IrUSi in Pnma, +1.5% (001) biaxial strain; DFT (PBEsol); magnetization M: 0.35 μB per atom
GaCoSc2 in Fm-3m; hybrid DFT (HSE06) (remark: not the ground state); magnetization M: 0.31 μB per atom
Ti3V2O11 in C2/c; r2SCAN+U; magnetization M: 0.00 μB per atom
TaAcO4 in C2/c; DFT (r2SCAN); magnetization M: 0.00 μB per atom
Ag3Hf2 in P4/nmm; DFT (r2SCAN); magnetization M: 0.00 μB per atom
Ag6MnMg5 in Immm; DFT (r2SCAN); magnetization M: 0.00 μB per atom
rhombohedral FeBiO3, sheared by +1.8% between the [1-100] and [11-20] axes; hybrid DFT (HSE06); magnetization M: 0.00 μB per atom [experimental value: FeBiO3 (perovskite): saturation moment per atom 0.01 μB (in a saturating field, 5 K, weak ferromagnetism of canted antiferromagnet, epitaxial film, SQUID magnetometry)]
FeAl2V in I-4m2; DFT (PBEsol); magnetization M: 0.11 μB per atom
chalcopyrite ZnGeP2 in I-42d; hybrid DFT (HSE06); magnetization M: 0.00 μB per atom
Au4SiO4 in P42/n; DFT (r2SCAN); magnetization M: 0.00 μB per atom
MnNi3Y2Ge4 in P-4m2; PBEsol+SOC; magnetization M: 0.23 μB per atom
Ta2Hf2MgC2 in R-3m; DFT (r2SCAN) (remark: the magnetic order is undecided); magnetization M: 0.03 μB per atom
PrC12Br2 in Imma; r2SCAN+rVV10 (remark: 4f moments left out); magnetization M: 0.00 μB per atom
Tl2YEu in P4/mmm; DFT (r2SCAN); magnetization M: 1.77 μB per atom
UCu2Ba2Se6 in C2/m; r2SCAN+rVV10; magnetization M: 0.00 μB per atom
V6O11F in Pm; r2SCAN+U; magnetization M: 0.39 μB per atom